DFT results

Formula	Symmetry	Method	Result
barium gold oxide (BaAu2O4)	I41/a	r2SCAN+D3(BJ)	unit-cell volume (Z = 4) 424.9 Å³
InAl3P3As	P3m1	DFT (PBEsol)	unit-cell volume 178.1 Å³; number of formula units Z 1
Ag2MgGeTe4	I-4	r2SCAN meta-GGA	unit-cell volume (16 atoms) 511.4 Å³; volume per atom 31.96 Å³
cesium sodium indium iodide (CsNaIn2I4)	P2/m	r2SCAN+rVV10	unit-cell volume 347.5 Å³; number of formula units Z 1
CdC2N2S2	C2/c	r2SCAN meta-GGA	unit-cell volume (Z = 4) 530.9 Å³
potassium cadmium tin sulfide (K2CdSnS4)	I-4	DFT (PBEsol)	unit-cell volume (Z = 2) 450.8 Å³; volume per atom 28.17 Å³
NbMo3	Cmmm	optB88-vdW	unit-cell volume (Z = 2) 130.4 Å³; volume per atom 16.30 Å³
V-Os compound VOs	Pm-3m	DFT-LDA	unit-cell volume 26.15 Å³; number of formula units Z 1; volume per atom 13.07 Å³
zirconium titanium nitride (ZrTi4N5)	I4/mmm	r2SCAN meta-GGA	unit-cell volume 201.9 Å³; number of formula units Z 2
In4NP2As	P3m1	DFT (PBEsol)	unit-cell volume (16 atoms) 374.7 Å³
Fe-Co-Al compound Fe4CoAl5	P4/mmm	DFT (PBEsol)	unit-cell volume (10 atoms) 114.5 Å³; volume per atom 11.45 Å³
CaSO4	P-6	r2SCAN meta-GGA	unit-cell volume 73.08 Å³; number of atoms in the cell 6
Zr2TiO6	Immm	DFT (PBEsol)	unit-cell volume 185.1 Å³; number of formula units Z 2
La4N2Te3	Pnnm	DFT (PBE)	unit-cell volume 545.6 Å³; number of atoms in the cell 18
SrSnNCl	R3m	DFT (PBEsol)	unit-cell volume (hexagonal axes, 12 atoms) 264.9 Å³
rhombohedral AlBiO3	-	DFT (PBEsol)	unit-cell volume (hexagonal axes) 330.0 Å³; number of atoms in the cell 30